Nb4Co (space group Ibam), on the lattice of Zr4Co
functional: DFT-PBEsol
theoretical bandgap: 0.00 eV

SrBi2O6 (space group P-31m), start: r²SCAN
functional: GW (G₀W₀@r2SCAN)
theoretical bandgap: 3.10 eV
observed: optical gap 2.0 eV (diffuse reflectance)

CaLa2ThN4 (space group I4/mmm)
functional: DFT-r2SCAN
theoretical bandgap: 0.51 eV

rhombohedral aluminum selenide AlSe (space group R-3m)
functional: GW (G₀W₀@r2SCAN)
theoretical bandgap: 2.50 eV

Mg2CuZn3 (space group R-3m)
functional: DFT-r2SCAN
theoretical bandgap: 0.00 eV

cubic radium zinc molybdenum oxide Ra2ZnMoO6 (space group Fm-3m)
functional: DFT-r2SCAN
theoretical bandgap: 2.60 eV

Cs2Tl2TeSe2 (space group C2/m)
functional: DFT-HSE06
theoretical bandgap: 0.69 eV

wurtzite CdO (space group P63mc), (10-10) surface, 12.6 Å film
functional: DFT-HSE06
theoretical bandgap: 1.28 eV
observed: bulk CdO (phase not stated): band gap 0.84 eV (indirect)